Computed values

We ran r2SCAN+rVV10 on KNaPb₂As₂ (space group P3m1, trigonal) and found that its cell volume is 181.0 Å³, its number of formula units Z is 1 and its volume per atom is 30.16 Å³.

When Li2TaNbO6 (space group R3) is calculated with SevenNet-0 (machine-learned potential), the cell volume (hexagonal axes) is 329.7 Å³, the number of formula units Z is 3 and the volume per atom is 10.99 Å³.

When MnCo₃Ge₂ (space group P3̄m1, trigonal) is calculated with r²SCAN, the cell volume (Z = 2) is 140.9 Å³.

We ran PET-OMAD-S (machine-learned potential) on CdZn5S6 (space group P3m1) and found that its cell volume (12 atoms) is 241.1 Å³.

When rock-salt RbI (space group Fm3̄m, cubic) is calculated with revPBE+D3(BJ), the cell volume is 404.7 Å³, the number of atoms in the cell is 8 and the volume per atom is 50.59 Å³.

We ran optB86b-vdW on In2Se (space group P-3m1) and found that its cell volume is 83.22 Å³, its number of atoms in the cell is 3 and its volume per atom is 27.74 Å³.

When Fe4Si5Ge3 (space group C2) is calculated with r²SCAN, the cell volume (24 atoms) is 365.5 Å³.

We ran PET-OMAD-S (machine-learned potential) on NbMoN₂ (space group P6̄m2, hexagonal) and found that its cell volume (Z = 1) is 40.43 Å³ and its volume per atom is 10.11 Å³.

When rock-salt CsF is calculated with r2SCAN-L, the cell volume is 215.9 Å³, the number of atoms in the cell is 8 and the volume per atom is 26.99 Å³.

We ran HSE06+D3 on BiF₃ (space group Cmcm, orthorhombic) (remark: doubtful: two programs disagree under rVV10) and found that its cell volume (Z = 4) is 219.0 Å³.

We ran GFN1-xTB (tight binding) on Co6NiPtSi8 (space group R3) and found that its cell volume (hexagonal axes) is 581.2 Å³ and its number of atoms in the cell is 48.

We ran r²SCAN on FeAlSi (space group Fddd, orthorhombic) and found that its cell volume is 629.3 Å³, its number of atoms in the cell is 48 and its volume per atom is 13.11 Å³.